r2SCAN+rVV10 run on monoclinic Cu2MnHfS4 in Pm finished: site magnetic moment (max.) = 4.15 Bohr magnetons, net magnetization = 0.00 T, E(lowest non-FM order) − E(FM) = -31 meV per magnetic atom
r2SCAN+rVV10 run on hexagonal Pa5Bi3Sb in P63/mcm (remark: the magnetic order is undecided) finished: site magnetic moment (max.) = 0.80 Bohr magnetons, net magnetization = 0.00 T, magnitude of the spin polarization at the Fermi level = 0.0 %